Calculated properties

With r2SCAN, we obtain for Sc2Ga2Al3 (C2/m, no. 12) a stiffness matrix element C11 of 184 GPa, a stiffness matrix element C12 of 43.1 GPa, a stiffness matrix element C13 of 45.8 GPa, a stiffness matrix element C22 of 170 GPa, a stiffness matrix element C23 of 68.9 GPa and a stiffness matrix element C33 of 148 GPa.

Calculations on CsCuGaF6 (Imma, no. 74) with r2SCAN yield a closest Ga–F contact distance of 1.87 angstrom, a closest Cu–F contact distance of 1.89 angstrom and a closest Cs–F contact distance of 3.08 angstrom.

Calculations on Cs2AcPu2O7 (I4/mmm, no. 139) with r2SCAN+U yield a Pu-site μ_spin magnitude (incl. SOC) of 2.91 μ_B and a total spin mag. moment incl. SO coupling of 6.71 μB per formula unit.

With r2SCAN, we obtain for the (10-11) Ta7Rh6 surface (R-3m, no. 166) (13.3 Å film) a mean nearest-neighbour (NN) spacing of 2.613 angstrom, a geometric slab thickness excluding atomic radii of 12.67 angstrom and a smallest interatomic separation of 2.529 angstrom.

With HSE06, we obtain for Ba2Pd6PtSi (C2/m, no. 12) a theoretical bandgap of 0.0 eV.

Calculations on K2Ta2SeS3 (P3m1) with SCAN+rVV10 yield a volume per atom of 20 Å^3/atom.

Calculations on Ca2Mg3Ga (R-3m, no. 166) with HSE06 yield a bulk modulus of 34 GPa.

With r2SCAN, we obtain for MgNi4Zn8 (I4/mmm, no. 139) a mean Bader charge on magnesium atoms of 1.61 e, a mean Bader charge on nickel atoms of -0.44 e and a mean Bader charge on zinc atoms of 0.02 e.

With r2SCAN, we obtain for PbCuP2O7 (P21/c, no. 14) (at 300 K) a median mean free path Λ of thermal energy carriers of 15 nm, a thermal-conductivity-weighted median phonon group velocity of 1.9 km s⁻¹ and a κ-weighted median phonon relaxation time of 7.3 ps.

Calculations on Hg2Zn5S7 (I-4m2, no. 119) with PBEsol yield a length of lattice vector a of 3.865 angstrom, a lattice parameter c of 39.01 angstrom, a crystallographic density Dx of 5.428 g/cm^3 and a mean nearest-neighbour (NN) spacing of 2.370 angstrom.

With HSE06 with spin–orbit coupling, we obtain for electrons in the conduction band of HgZnS2 (Pmn21, no. 31) a peak thermoelectric power factor per relaxation time at 300 K of 1.5 ×10¹⁰ W/(m K² s), a peak thermoelectric power factor per relaxation time at 600 K of 4.1 ×10¹⁰ W/(m K² s) and a peak thermoelectric power factor per relaxation time at 900 K of 7.4 ×10¹⁰ W/(m K² s).

With PBEsol, we obtain for ScAg5As (P4/mmm, no. 123) (+1% biaxial strain in the (001) plane) a volume per atom of 19 Å^3/atom.